{"formula": "ScPtSn", "sg": "No. 189", "xc": "DFT-r2SCAN", "unit-cell volume [Å³]": 176.0, "number of atoms in the cell": 9}
{"formula": "BaH2Cu3V2O10", "sg": "No. 12", "xc": "DFT-PBEsol", "unit-cell volume [Å³]": 414.7, "number of atoms in the cell": 36}
{"formula": "NaCuO2", "sg": "C2/m", "xc": "DFT (LDA)", "unit-cell volume (8 atoms) [Å³]": 86.72}
{"formula": "NbWS4", "sg": "Cm", "xc": "PBE+D3(BJ)", "unit-cell volume (Z = 2) [Å³]": 212.9, "volume per atom [Å³]": 17.75}